Simulation summary

At the r2SCAN level, the (10-11) surface of Mg2B (space group R3m) (ending in B over B) shows a work function of 4.03 eV.
At the HSE06 level, C14H10O2 (space group P-1, #2) shows a theoretical band gap of 2.83 eV.
According to r²SCAN+rVV10, Fr5Pt3N3 (space group P-62m, #189) has an interband ε2 (0.5 eV) of 0.00, an interband ε2 (0.75 eV) of 0.09, an interband ε2 (1 eV) of 2.4, an interband ε2 (1.25 eV) of 1.5, an interband ε2 (1.5 eV) of 1.8 and an interband ε2 (2 eV) of 1.7.
According to r²SCAN+rVV10, PbPtS3 (space group Pnma, #62) has a volume of 20.7 Å³ per atom.
At the r²SCAN+rVV10 level, C3H12BiCl3N6S3 (space group Cc, #9) shows an electrons per atom (filled shells, Bi 6s) of 2.0, a band centre from the valence band top (filled shells, Bi 6s) of -9.24 eV, an electrons per atom (filled shells, Bi 6p) of 1.7, a band centre from the valence band top (filled shells, Bi 6p) of -3.21 eV, an electrons per atom (filled shells, C 2p) of 1.9 and a band centre from the valence band top (filled shells, C 2p) of -6.15 eV.
According to r2SCAN, an Au4Ag5(110) slab (space group I4/mmm, #139) (18.3 Å thin film) has a mean distance to the nearest neighbour of 2.883 Å, a distance between the film's outermost nuclei of 16.48 Å and a shortest distance between two atoms of 2.862 Å.
At the PBEsol level, Nb4BAs3 (space group P6_3/mmc, #194) shows a bulk modulus of 188 GPa.
According to HSE06 + SOC, mobile electrons in Al5C3N (space group P6_3mc, #186) has a Seebeck coefficient at 300 K (doping 1e+18 per cm³) of -478 μV/K, a Seebeck coefficient at 300 K (doping 1e+19 per cm³) of -283 μV/K, a Seebeck coefficient at 300 K (doping 1e+20 per cm³) of -116 μV/K and a Seebeck coefficient at 300 K (doping 1e+21 per cm³) of -26 μV/K.
At the r2SCAN level, Ta3V8Ir (space group R3m, #160) shows a mean Bader basin volume (Ta) of 17.2 Å³, a mean Bader basin volume (V) of 12.4 Å³ and a mean Bader basin volume (Ir) of 23.6 Å³.
According to r2SCAN, V2AuAl (space group I4/mmm, #139) has a log moment slope with log volume of 2.08 and a hydrostatic bulk modulus of 141 GPa.
At the r2SCAN level, Zr6SiTe2 (space group P-62m) shows an electrons per atom (filled shells, Te 5p) of 4.2 and a band centre from the Fermi level (filled shells, Te 5p) of -5.32 eV.
At the r²SCAN with HSE06 band edges level, N on O's site in Ga2O3 (space group Pbcn) (site 8d at 0.15 0.39 0.4) (remark: further charges may be stable) shows an emission width at 300 K (hole capture at charge -1) of 0.63 eV.
According to a learned potential, amorphous Si42Al38Y20 oxide has a density of 3.074 g/cm³, a number density of 74.660 atoms/nm³ and a mean coordination of the cations of 4.605.
According to HSE06, a Li substitutional on Al complexed with an interstitial H atom in w-aluminum nitride has a net spin moment (charge 0) of 1 μB, a net spin moment (charge -1) of 0 μB and a net spin moment (charge -3) of 0 μB.
At the CHGNet 0.3.0 (machine-learned potential) level, Sr2PtCu (space group P63/mmc) (-3% biaxial strain in the (0001) plane) shows an energy relative to the unstrained cell of 13.40 meV/atom and a mean in-plane stress, positive in tension of -2.210 GPa.
At the r2SCAN level, ZnAlON (space group Pca21) shows an energy above hull of 9 meV/atom, a cohesive energy of 4.86 eV/atom and a density of 4.61 g/cm³.
At the r2SCAN level, Sr2Al2Ge3 (space group C2/m, #12) shows a colour CIELAB (L*) of 71, a colour CIELAB (a*) of -1, a colour CIELAB (b*) of -3 and a colour CIELAB (C*) of 3.
At the HSE06 + SOC level, Ca2InN (space group Cmcm, #63) shows a undoped carriers of each sign (300 K) of 9.5e+20 per cm³, a undoped carriers of each sign (600 K) of 9.9e+20 per cm³ and a undoped carriers of each sign (900 K) of 1e+21 per cm³.
At the HSE06 + SOC level, a Ge/GaAs heterostructure, (110) orientation, at the in-plane lattice constant of Ge (remark: this method failed a lab check: barrier for electrons) shows an electron barrier from the first layer into the second of 0.00791 eV. In experiments on the interface of Ge with GaAs, the conduction band offset is 0.27 eV (GaAs's edge is the higher).
At the r2SCAN level, Ni2Ir (space group C2/m, #12) shows a states at Fermi level with spin-orbit coupling of 1.24 per eV per atom and a cohesive energy with spin-orbit coupling of 5.14 eV/atom.
According to r²SCAN+rVV10, amorphous aluminum yttrium silicon hafnium oxynitride (Al0.45Y0.24Si0.19Hf0.12O1.224N0.287) (remark: a learned potential made the glass) has an electronic dielectric constant of 3.53 and a static dielectric constant of 12.5.
According to r2SCAN, a Li substitutional on Zn (next to 5 Pd, 1 Ti and 8 Zn) in TiPd2Zn3 (space group P4mm, #99) (1 out of 12) (remark: doubtful) has a net spin moment of the cell of 3.12 μB.
According to r²SCAN+rVV10, PO2F (space group P212121) has a formation energy of -2.36 eV per atom.
According to r²SCAN+rVV10 shifted to the HSE06 gap, K2LaAcTe4 (space group P2/m, #10) has a theoretical onset above band gap of 0.46 eV, an onset of direct absorption at 10 per μm of 2.91 eV, a direct absorption at 589 nm of 0.00 per μm and an efficiency of an ideal solar cell 0.5 μm thick by direct absorption of 6.3 %.